Calculated properties

Nb3Rh2Ir3 [Pmmm] | r²SCAN | 11 component of the elastic stiffness tensor in Voigt notation 463 GPa | 12 component of the elastic stiffness tensor in Voigt notation 211 GPa | 13 component of the elastic stiffness tensor in Voigt notation 190 GPa | 22 component of the elastic stiffness tensor in Voigt notation 398 GPa | 23 component of the elastic stiffness tensor in Voigt notation 226 GPa | 33 component of the elastic stiffness tensor in Voigt notation 391 GPa
CuZn2AsO6 [No. 15] | r²SCAN | 46 component of the elastic stiffness tensor in Voigt notation 9.5 GPa
AsSe2 [C2] | r2SCAN+rVV10 | 11 component of the elastic stiffness tensor in Voigt notation 85.1 GPa | 12 component of the elastic stiffness tensor in Voigt notation 20.0 GPa | 13 component of the elastic stiffness tensor in Voigt notation 16.7 GPa | 22 component of the elastic stiffness tensor in Voigt notation 26.7 GPa | 23 component of the elastic stiffness tensor in Voigt notation 5.2 GPa | 33 component of the elastic stiffness tensor in Voigt notation 22.3 GPa
C10H10LiNO3 [No. 5] | r2SCAN+rVV10 and r2SCAN | 11 component of the elastic stiffness tensor in Voigt notation 28.6 GPa | 12 component of the elastic stiffness tensor in Voigt notation 15.6 GPa | 13 component of the elastic stiffness tensor in Voigt notation 11.6 GPa | 22 component of the elastic stiffness tensor in Voigt notation 25.5 GPa | 23 component of the elastic stiffness tensor in Voigt notation 7.6 GPa | 33 component of the elastic stiffness tensor in Voigt notation 21.7 GPa
Rh2PdZn3 [No. 65] | r²SCAN | 11 component of the elastic stiffness tensor in Voigt notation 300 GPa | 12 component of the elastic stiffness tensor in Voigt notation 99.2 GPa | 13 component of the elastic stiffness tensor in Voigt notation 155 GPa | 22 component of the elastic stiffness tensor in Voigt notation 300 GPa | 23 component of the elastic stiffness tensor in Voigt notation 153 GPa | 33 component of the elastic stiffness tensor in Voigt notation 241 GPa
Ca2Ni2Ga3 [No. 12] | r²SCAN | 44 component of the elastic stiffness tensor in Voigt notation 71.3 GPa | 55 component of the elastic stiffness tensor in Voigt notation 38.8 GPa | 66 component of the elastic stiffness tensor in Voigt notation 30.7 GPa | 15 component of the elastic stiffness tensor in Voigt notation -8.8 GPa | 25 component of the elastic stiffness tensor in Voigt notation 1.9 GPa | 35 component of the elastic stiffness tensor in Voigt notation 28.0 GPa
Sr2MgAu4Ge3 [No. 115] | r²SCAN | 11 component of the elastic stiffness tensor in Voigt notation 121 GPa | 12 component of the elastic stiffness tensor in Voigt notation 35.5 GPa | 13 component of the elastic stiffness tensor in Voigt notation 64.1 GPa | 33 component of the elastic stiffness tensor in Voigt notation 113 GPa | 44 component of the elastic stiffness tensor in Voigt notation 31.4 GPa | 66 component of the elastic stiffness tensor in Voigt notation 22.7 GPa
TaVW [No. 74] | r²SCAN | 11 component of the elastic stiffness tensor in Voigt notation 359 GPa | 12 component of the elastic stiffness tensor in Voigt notation 168 GPa | 13 component of the elastic stiffness tensor in Voigt notation 184 GPa | 22 component of the elastic stiffness tensor in Voigt notation 428 GPa | 23 component of the elastic stiffness tensor in Voigt notation 168 GPa | 33 component of the elastic stiffness tensor in Voigt notation 369 GPa
NaClO2·3H2O [P-1] | r2SCAN+rVV10 | 45 component of the elastic stiffness tensor in Voigt notation -1.1 GPa | 46 component of the elastic stiffness tensor in Voigt notation 0.8 GPa | 56 component of the elastic stiffness tensor in Voigt notation 1.9 GPa
PbS2O3 [Pbca] | r2SCAN+rVV10 | 11 component of the elastic stiffness tensor in Voigt notation 90.1 GPa | 12 component of the elastic stiffness tensor in Voigt notation 25.2 GPa | 13 component of the elastic stiffness tensor in Voigt notation 18.0 GPa | 22 component of the elastic stiffness tensor in Voigt notation 82.1 GPa | 23 component of the elastic stiffness tensor in Voigt notation 18.2 GPa | 33 component of the elastic stiffness tensor in Voigt notation 89.4 GPa
Cu5Al3 [No. 65] | r²SCAN | 11 component of the elastic stiffness tensor in Voigt notation 156 GPa | 12 component of the elastic stiffness tensor in Voigt notation 144 GPa | 13 component of the elastic stiffness tensor in Voigt notation 130 GPa | 22 component of the elastic stiffness tensor in Voigt notation 254 GPa | 23 component of the elastic stiffness tensor in Voigt notation 34.7 GPa | 33 component of the elastic stiffness tensor in Voigt notation 269 GPa
CaScAlSiO6 [No. 5] | r²SCAN | 46 component of the elastic stiffness tensor in Voigt notation 4.4 GPa
La2MnScSe6 [No. 14] | r2SCAN+rVV10 | 44 component of the elastic stiffness tensor in Voigt notation 40.5 GPa | 55 component of the elastic stiffness tensor in Voigt notation 25.9 GPa | 66 component of the elastic stiffness tensor in Voigt notation 30.7 GPa | 15 component of the elastic stiffness tensor in Voigt notation 3.2 GPa | 25 component of the elastic stiffness tensor in Voigt notation 0.9 GPa | 35 component of the elastic stiffness tensor in Voigt notation -0.7 GPa
Cr2Ni6Pt [C2/m] | r²SCAN | 11 component of the elastic stiffness tensor in Voigt notation 325 GPa | 12 component of the elastic stiffness tensor in Voigt notation 159 GPa | 13 component of the elastic stiffness tensor in Voigt notation 113 GPa | 22 component of the elastic stiffness tensor in Voigt notation 273 GPa | 23 component of the elastic stiffness tensor in Voigt notation 158 GPa | 33 component of the elastic stiffness tensor in Voigt notation 328 GPa
La2Pd3PtAl2 [No. 156] | r²SCAN | 11 component of the elastic stiffness tensor in Voigt notation 163 GPa | 12 component of the elastic stiffness tensor in Voigt notation 83.3 GPa | 13 component of the elastic stiffness tensor in Voigt notation 65.8 GPa | 33 component of the elastic stiffness tensor in Voigt notation 115 GPa | 44 component of the elastic stiffness tensor in Voigt notation 27.5 GPa | 14 component of the elastic stiffness tensor in Voigt notation 0.0 GPa
Na2CdSnS4 [No. 82] | r2SCAN+rVV10 | 11 component of the elastic stiffness tensor in Voigt notation 61.2 GPa | 12 component of the elastic stiffness tensor in Voigt notation 29.1 GPa | 13 component of the elastic stiffness tensor in Voigt notation 29.7 GPa | 33 component of the elastic stiffness tensor in Voigt notation 23.2 GPa | 44 component of the elastic stiffness tensor in Voigt notation 15.5 GPa | 66 component of the elastic stiffness tensor in Voigt notation 2.4 GPa
danburite (CaSi2B2O8) | r²SCAN | 44 component of the elastic stiffness tensor in Voigt notation 65.6 GPa | 55 component of the elastic stiffness tensor in Voigt notation 90.0 GPa | 66 component of the elastic stiffness tensor in Voigt notation 61.5 GPa
Ca2V2O7(O2) [No. 15] | r²SCAN | 44 component of the elastic stiffness tensor in Voigt notation 12.6 GPa | 55 component of the elastic stiffness tensor in Voigt notation 15.0 GPa | 66 component of the elastic stiffness tensor in Voigt notation 16.7 GPa | 15 component of the elastic stiffness tensor in Voigt notation 9.8 GPa | 25 component of the elastic stiffness tensor in Voigt notation -0.9 GPa | 35 component of the elastic stiffness tensor in Voigt notation 3.3 GPa
GaGeAsS [No. 156] | r2SCAN+rVV10 | 11 component of the elastic stiffness tensor in Voigt notation 126 GPa | 12 component of the elastic stiffness tensor in Voigt notation 28.4 GPa | 13 component of the elastic stiffness tensor in Voigt notation 13.6 GPa | 33 component of the elastic stiffness tensor in Voigt notation 27.3 GPa | 44 component of the elastic stiffness tensor in Voigt notation 10.4 GPa | 14 component of the elastic stiffness tensor in Voigt notation -5.9 GPa
Ba2SnS5 [No. 14] | r2SCAN+rVV10 | 46 component of the elastic stiffness tensor in Voigt notation 0.3 GPa
NbS [No. 187] | r²SCAN | 11 component of the elastic stiffness tensor in Voigt notation 300 GPa | 12 component of the elastic stiffness tensor in Voigt notation 117 GPa | 13 component of the elastic stiffness tensor in Voigt notation 123 GPa | 33 component of the elastic stiffness tensor in Voigt notation 386 GPa | 44 component of the elastic stiffness tensor in Voigt notation 117 GPa
YTa3O9 [No. 1] | r²SCAN | 11 component of the elastic stiffness tensor in Voigt notation 229 GPa | 12 component of the elastic stiffness tensor in Voigt notation 133 GPa | 13 component of the elastic stiffness tensor in Voigt notation 93.9 GPa | 22 component of the elastic stiffness tensor in Voigt notation 284 GPa | 23 component of the elastic stiffness tensor in Voigt notation 85.2 GPa | 33 component of the elastic stiffness tensor in Voigt notation 376 GPa
MnAuZn6 [No. 123] | r²SCAN | 11 component of the elastic stiffness tensor in Voigt notation 156 GPa | 12 component of the elastic stiffness tensor in Voigt notation 63.0 GPa | 13 component of the elastic stiffness tensor in Voigt notation 100 GPa | 33 component of the elastic stiffness tensor in Voigt notation 119 GPa | 44 component of the elastic stiffness tensor in Voigt notation 53.9 GPa | 66 component of the elastic stiffness tensor in Voigt notation 38.2 GPa
Ni2PtS6 [No. 12] | r2SCAN+rVV10 | 44 component of the elastic stiffness tensor in Voigt notation 62.1 GPa | 55 component of the elastic stiffness tensor in Voigt notation 13.0 GPa | 66 component of the elastic stiffness tensor in Voigt notation 8.2 GPa | 15 component of the elastic stiffness tensor in Voigt notation -0.1 GPa | 25 component of the elastic stiffness tensor in Voigt notation 5.6 GPa | 35 component of the elastic stiffness tensor in Voigt notation 27.1 GPa
CuTi2Se4 [No. 12] | r²SCAN | 11 component of the elastic stiffness tensor in Voigt notation 109 GPa | 12 component of the elastic stiffness tensor in Voigt notation 47.1 GPa | 13 component of the elastic stiffness tensor in Voigt notation 40.3 GPa | 22 component of the elastic stiffness tensor in Voigt notation 131 GPa | 23 component of the elastic stiffness tensor in Voigt notation 31.3 GPa | 33 component of the elastic stiffness tensor in Voigt notation 122 GPa
MgCu4Sn [F-43m] | r²SCAN | 11 component of the elastic stiffness tensor in Voigt notation 192 GPa | 12 component of the elastic stiffness tensor in Voigt notation 78.8 GPa | 44 component of the elastic stiffness tensor in Voigt notation 70.6 GPa
BaSe2S [No. 113] | r2SCAN+rVV10 | 11 component of the elastic stiffness tensor in Voigt notation 57.0 GPa | 12 component of the elastic stiffness tensor in Voigt notation 34.8 GPa | 13 component of the elastic stiffness tensor in Voigt notation 22.2 GPa | 33 component of the elastic stiffness tensor in Voigt notation 59.4 GPa | 44 component of the elastic stiffness tensor in Voigt notation 24.6 GPa | 66 component of the elastic stiffness tensor in Voigt notation 36.0 GPa
Ga3AlO6 [P-1] | r²SCAN | 11 component of the elastic stiffness tensor in Voigt notation 369 GPa | 12 component of the elastic stiffness tensor in Voigt notation 122 GPa | 13 component of the elastic stiffness tensor in Voigt notation 81.2 GPa | 22 component of the elastic stiffness tensor in Voigt notation 258 GPa | 23 component of the elastic stiffness tensor in Voigt notation 147 GPa | 33 component of the elastic stiffness tensor in Voigt notation 378 GPa
Ag2CoV2S6 [C2/m] | r²SCAN | 44 component of the elastic stiffness tensor in Voigt notation 38.8 GPa | 55 component of the elastic stiffness tensor in Voigt notation 9.8 GPa | 66 component of the elastic stiffness tensor in Voigt notation 6.0 GPa | 15 component of the elastic stiffness tensor in Voigt notation 14.8 GPa | 25 component of the elastic stiffness tensor in Voigt notation -3.3 GPa | 35 component of the elastic stiffness tensor in Voigt notation -17.9 GPa
In2Sn2S3 [No. 15] | r2SCAN+rVV10 | 46 component of the elastic stiffness tensor in Voigt notation 6.5 GPa
LaZnFeTiO6 [No. 7] | r2SCAN+U | 11 component of the elastic stiffness tensor in Voigt notation 282 GPa | 12 component of the elastic stiffness tensor in Voigt notation 95.2 GPa | 13 component of the elastic stiffness tensor in Voigt notation 127 GPa | 22 component of the elastic stiffness tensor in Voigt notation 124 GPa | 23 component of the elastic stiffness tensor in Voigt notation 133 GPa | 33 component of the elastic stiffness tensor in Voigt notation 271 GPa
YPt7P2 [No. 139] | r²SCAN | 11 component of the elastic stiffness tensor in Voigt notation 254 GPa | 12 component of the elastic stiffness tensor in Voigt notation 193 GPa | 13 component of the elastic stiffness tensor in Voigt notation 174 GPa | 33 component of the elastic stiffness tensor in Voigt notation 258 GPa | 44 component of the elastic stiffness tensor in Voigt notation 48.6 GPa | 66 component of the elastic stiffness tensor in Voigt notation 72.6 GPa